With r²SCAN, we obtain for TlGaSiO4 (No. 173) an electron density of states mass of 1.6 m_e, an effective density of conduction states at 300 K of 5.2e+19 per cm³, a distance to the next conduction band of 1.02 eV, a hole mass of 5.3 m_e, a hole density of states mass of 15 m_e and an effective density of valence states at 300 K of 1.5e+21 per cm³.
Calculations on ScPt3B (No. 35) with a calculation of the electrons' pair interaction (RPA screening on LDA's bands) yield a screened Coulomb repulsion μ of 0.15.